According to r²SCAN+rVV10, tetragonal FrAl(NH2)4 (space group P4/n) has a Vzz(Fr) of 10.1 ×10²¹ V/m², an EFG asymmetry (Fr) of 0.00, a Vzz(Al) of -0.96 ×10²¹ V/m², an EFG asymmetry (Al) of 0.00, a magnitude of e²qQ/h at the Al site of 3.40 MHz and a highest NQR transition frequency for Al of 1.02 MHz.
According to DFT (r2SCAN), HfTiCAs (space group P-6m2) has a Vzz(Hf) of 1.23 ×10²¹ V/m², an EFG asymmetry (Hf) of 0.00, a magnitude of e²qQ/h at the Hf site of 99.9 MHz, a highest NQR transition frequency for Hf of 21.4 MHz, a Vzz(Ti) of -1.00 ×10²¹ V/m² and an EFG asymmetry (Ti) of 0.00.
According to DFT (r2SCAN), tetragonal Li2Ti2RhIrGa2 (space group P-4m2) has a Vzz(Ga) of 0.75 ×10²¹ V/m², an EFG asymmetry (Ga) of 0.92, a magnitude of e²qQ/h at the Ga site of 3.09 MHz and a highest NQR transition frequency for Ga of 1.74 MHz.
At the DFT (r2SCAN) level, tetragonal NbFe4Al3 (space group P4/mmm) shows a Vzz(Nb) of -0.27 ×10²¹ V/m², an EFG asymmetry (Nb) of 0.00, a magnitude of e²qQ/h at the Nb site of 2.08 MHz, a highest NQR transition frequency for Nb of 0.346 MHz, a Vzz(Fe) of -2.15 ×10²¹ V/m² and an EFG asymmetry (Fe) of 0.74.
According to DFT (r2SCAN), SrPdAuZn (space group R3m) has a Vzz(Sr) of -5.91 ×10²¹ V/m², an EFG asymmetry (Sr) of 0.00, a magnitude of e²qQ/h at the Sr site of 43.6 MHz, a highest NQR transition frequency for Sr of 7.26 MHz, a Vzz(Pd) of 6.17 ×10²¹ V/m² and an EFG asymmetry (Pd) of 0.00.
According to DFT (r2SCAN), orthorhombic La3Pd2Zn2Si4 (space group Immm) has a Vzz(Pd) of 16.7 ×10²¹ V/m², an EFG asymmetry (Pd) of 0.00, a magnitude of e²qQ/h at the Pd site of 267 MHz, a highest NQR transition frequency for Pd of 80.0 MHz, a Vzz(Zn) of -3.27 ×10²¹ V/m² and an EFG asymmetry (Zn) of 0.11.
At the DFT (r2SCAN) level, tetragonal Ir2InGa (space group P4/mmm) shows a Vzz(In) of -5.07 ×10²¹ V/m², an EFG asymmetry (In) of 0.00, a magnitude of e²qQ/h at the In site of 94.6 MHz, a highest NQR transition frequency for In of 15.8 MHz, a Vzz(Ga) of -1.67 ×10²¹ V/m² and an EFG asymmetry (Ga) of 0.00.
At the DFT (r2SCAN) level, cubic Ba2RhTaO6 (space group Fm-3m) shows a Vzz(Ba) of 0.00 ×10²¹ V/m², a Vzz(Rh) of 0.00 ×10²¹ V/m², a Vzz(Ta) of 0.00 ×10²¹ V/m², a Vzz(O) of 8.36 ×10²¹ V/m², an EFG asymmetry (O) of 0.00 and a magnitude of e²qQ/h at the O site of 5.18 MHz.
According to r²SCAN+rVV10, tetragonal SrZrSb (space group P4/nmm) has a Vzz(Sr) of -2.70 ×10²¹ V/m², an EFG asymmetry (Sr) of 0.00, a magnitude of e²qQ/h at the Sr site of 19.9 MHz, a highest NQR transition frequency for Sr of 3.32 MHz, a Vzz(Zr) of 3.12 ×10²¹ V/m² and an EFG asymmetry (Zr) of 0.03.
According to DFT (r2SCAN), orthorhombic Pd6Au2Si (space group Amm2) has a Vzz(Si) of 1.86 ×10²¹ V/m².
At the r²SCAN+rVV10 level, Rb4NaCuO2Se (space group P4/mmm) shows a Vzz(Rb) of -11.3 ×10²¹ V/m², an EFG asymmetry (Rb) of 0.48, a magnitude of e²qQ/h at the Rb site of 36.5 MHz, a highest NQR transition frequency for Rb of 18.9 MHz, a Vzz(Na) of -4.59 ×10²¹ V/m² and an EFG asymmetry (Na) of 0.00.
According to DFT (r2SCAN), orthorhombic CrNiRh (space group Imm2) has a Vzz(Cr) of -1.53 ×10²¹ V/m², an EFG asymmetry (Cr) of 0.52, a magnitude of e²qQ/h at the Cr site of 5.56 MHz, a highest NQR transition frequency for Cr of 2.90 MHz, a Vzz(Ni) of -0.85 ×10²¹ V/m² and an EFG asymmetry (Ni) of 0.47.
At the DFT (r2SCAN) level, tetragonal La2MgCo5B2 (space group P4/mbm) shows a Vzz(La) of 37.5 ×10²¹ V/m², an EFG asymmetry (La) of 0.36, a magnitude of e²qQ/h at the La site of 187 MHz, a highest NQR transition frequency for La of 39.5 MHz, a Vzz(Mg) of 0.45 ×10²¹ V/m² and an EFG asymmetry (Mg) of 0.42.
At the DFT (r2SCAN) level, orthorhombic Sc2CoSn2 (space group Ibam) shows a Vzz(Sc) of 2.10 ×10²¹ V/m², an EFG asymmetry (Sc) of 0.62, a magnitude of e²qQ/h at the Sc site of 11.2 MHz, a highest NQR transition frequency for Sc of 2.30 MHz, a Vzz(Co) of -2.56 ×10²¹ V/m² and an EFG asymmetry (Co) of 0.20.
According to DFT (r2SCAN), BaMnRhO6 (space group P312) has a Vzz(Ba) of -11.7 ×10²¹ V/m², an EFG asymmetry (Ba) of 0.00, a magnitude of e²qQ/h at the Ba site of 67.0 MHz, a highest NQR transition frequency for Ba of 33.5 MHz, a Vzz(Mn) of 1.08 ×10²¹ V/m² and an EFG asymmetry (Mn) of 0.00.
At the r²SCAN+rVV10 level, monoclinic Tl2CeNp2S6 (space group C2/m) shows a Vzz(Tl) of -6.36 ×10²¹ V/m² and an EFG asymmetry (Tl) of 0.07.